DFT results

| Compound | Symmetry | Case | Method | Remark | Result |
|---|---|---|---|---|---|
| SrP3 | C2/m | strontium-site vacancy, Wyckoff position 4i (0.04, 0, 0.24), at the chemical potential limit that most favours the defect | r2SCAN with HSE06 band edges | further charges may be stable | formation energy with Fermi level at valence band top (charge -2) 1.91 eV |
| wolframite-type MgWO4 | P2/c | Ce on Mg's site, in the growth that favours it most | r2SCAN with HSE06 band edges | further charges may be stable | formation energy with Fermi level at valence band top (charge +2) -5.27 eV; formation energy with Fermi level at valence band top (charge +1) -2.33 eV; formation energy with Fermi level at valence band top (charge 0) 1.94 eV |
| double perovskite Ba2YSbO6 | - | silicon replacing antimony, at the allowed chemical potentials that minimize its formation energy | r2SCAN with HSE06 band edges | further charges may be stable | formation energy with Fermi level at valence band top (charge 0) 3.04 eV; formation energy with Fermi level at valence band top (charge -1) 4.45 eV |
| Al8SbAs7 | F-43m | Tb on Al's site, site 16e at 0.62 0.62 0.62, in the growth that favours it most | r2SCAN with HSE06 band edges | - | formation energy with Fermi level at valence band top (charge 0) 1.80 eV |
| LiNbO3-type zinc metagermanate | - | zinc-site vacancy, at the allowed chemical potentials that minimize its formation energy | r2SCAN with HSE06 band edges | - | formation energy with Fermi level at valence band top (charge +2) 2.81 eV; formation energy with Fermi level at valence band top (charge +1) 3.34 eV; formation energy with Fermi level at valence band top (charge -1) 5.05 eV; formation energy with Fermi level at valence band top (charge -2) 6.29 eV |
| C15H10Cl2O | P-1 | F on O's site, in equilibrium with the phases into which the crystal would decompose | r2SCAN+rVV10 with HSE06 band edges | further charges may be stable | formation energy with Fermi level at valence band top (charge +1) -1.11 eV; formation energy with Fermi level at valence band top (charge 0) -0.05 eV; formation energy with Fermi level at valence band top (charge -1) 3.56 eV |
| CuGaTeS | Cc | silicon replacing gallium, at the allowed chemical potentials that minimize its formation energy | r2SCAN with HSE06 band edges | - | formation energy with Fermi level at valence band top (charge +1) 0.10 eV; formation energy with Fermi level at valence band top (charge 0) 1.54 eV; formation energy with Fermi level at valence band top (charge -1) 2.99 eV |
| CaBi6V4O20 | P-1 | nitrogen replacing oxygen, Wyckoff position 2i (0.06, 0.81, 0.42), at the chemical potential limit that most favours the defect | r2SCAN with HSE06 band edges | - | formation energy with Fermi level at valence band top (charge +3) -0.83 eV; formation energy with Fermi level at valence band top (charge +2) -0.10 eV; formation energy with Fermi level at valence band top (charge 0) 3.53 eV; formation energy with Fermi level at valence band top (charge -1) 4.72 eV |
| Y4N2S3 | Pnnm | erbium replacing yttrium, Wyckoff site 4g, x = 0.21, y = 0.44, z = 0, growth conditions minimizing the defect's E_form | r2SCAN with HSE06 band edges | - | formation energy with Fermi level at valence band top (charge +4) -1.18 eV; formation energy with Fermi level at valence band top (charge +3) -1.30 eV; formation energy with Fermi level at valence band top (charge +1) -0.12 eV; formation energy with Fermi level at valence band top (charge 0) 0.17 eV |
| Bi2In4S9 | P-3c1 | native sulfur interstitial, at the allowed chemical potentials that minimize its formation energy | r2SCAN with HSE06 band edges | further charges may be stable | formation energy with Fermi level at valence band top (charge +4) -0.70 eV; formation energy with Fermi level at valence band top (charge +3) -0.24 eV; formation energy with Fermi level at valence band top (charge +2) -0.34 eV; formation energy with Fermi level at valence band top (charge +1) 0.51 eV; formation energy with Fermi level at valence band top (charge 0) 0.96 eV; formation energy with Fermi level at valence band top (charge -1) 3.23 eV |
| YWN3 | P21/m | carbon replacing nitrogen, Wyckoff 2e, x = 0.63, y = 0.25, z = 0.09, equilibrated with the competing phases the compound would decompose into | r2SCAN with HSE06 band edges | - | formation energy with Fermi level at valence band top (charge -1) 3.83 eV |
| CaAg2O4 | I41/a | fluorine replacing oxygen, chemical potentials set by the host's decomposition products | r2SCAN with HSE06 band edges | further charges may be stable | formation energy with Fermi level at valence band top (charge +1) -0.43 eV; formation energy with Fermi level at valence band top (charge -1) 3.75 eV |
| stannite Cu2CdSiTe4 | I-42m | magnesium replacing copper, at the allowed chemical potentials that minimize its formation energy | r2SCAN+rVV10 with HSE06 band edges | - | formation energy with Fermi level at valence band top (charge +1) 0.16 eV; formation energy with Fermi level at valence band top (charge 0) 1.43 eV |
| CaY2ZrO6 | R3 | yttrium antisite on the zirconium site, at the allowed chemical potentials that minimize its formation energy | r2SCAN with HSE06 band edges | further charges may be stable | formation energy with Fermi level at valence band top (charge +1) 2.12 eV; formation energy with Fermi level at valence band top (charge 0) 1.64 eV; formation energy with Fermi level at valence band top (charge -1) 2.83 eV |
| monoclinic Y4Al2O9 | - | yttrium antisite on the aluminum site, 4e site at (0.35, 0.68, 0.89), most favorable growth conditions for the defect | r2SCAN with HSE06 band edges | - | formation energy with Fermi level at valence band top (charge +2) 0.08 eV; formation energy with Fermi level at valence band top (charge +1) 0.44 eV; formation energy with Fermi level at valence band top (charge 0) 1.73 eV; formation energy with Fermi level at valence band top (charge -1) 7.42 eV; formation energy with Fermi level at valence band top (charge -2) 13.20 eV |
| niobium trisulphide-I | P-1 | fluorine replacing sulfur, Wyckoff position 2i (0.04, 0.13, 0.84), at the chemical potential limit that most favours the defect | r2SCAN+rVV10 with HSE06 band edges | - | formation energy with Fermi level at valence band top (charge +1) 0.55 eV; formation energy with Fermi level at valence band top (charge 0) 0.98 eV; formation energy with Fermi level at valence band top (charge -1) 1.76 eV |